InScN₂ in R3m by MACE-MPA-0+D3(BJ) (machine-learned potential) => unit cell volume (hexagonal axes) 180.6 Å³, number of formula units Z 3, volume per atom 15.05 Å³
MgPbSrH₆ in P3m1 by PET-OMAD-S+D3(BJ) (machine-learned potential) => unit cell volume (9 atoms) 101.5 Å³
NiPtCoMn in Pmmm by DFT (PBE) => unit cell volume 50.72 Å³, number of formula units Z 1
Ag by DFT (PBEsol) => unit cell volume 66.69 Å³, number of atoms in the cell 4, volume per atom 16.67 Å³
Sc₂FeCuO₆ in Pmmn by r2SCAN+U => unit cell volume (20 atoms) 220.4 Å³, volume per atom 11.02 Å³
kesterite SnZnCu₂Se₄ by hybrid DFT (HSE06) => unit cell volume 375.5 Å³, number of atoms in the cell 16, volume per atom 23.47 Å³
FeRe₂Si in Fm3̄m by DFT (r2SCAN) => unit cell volume 208.2 Å³, number of formula units Z 4
Li3TaO4 in C2/m by DFT (LDA) => unit cell volume (16 atoms) 143.0 Å³, volume per atom 8.941 Å³
Zn₂AuTa in Fm3̄m by hybrid DFT (HSE06) => unit cell volume 251.6 Å³, number of formula units Z 4
Mg4PdAg in P4/mmm by hybrid DFT (HSE06) => unit cell volume (Z = 1) 113.1 Å³
PdCuAl2 in Fm-3m by rSCAN => unit cell volume (16 atoms) 218.5 Å³
RuEu₂H₆ in Fm3̄m by DFT (r2SCAN) => unit cell volume (Z = 4) 415.4 Å³, volume per atom 11.54 Å³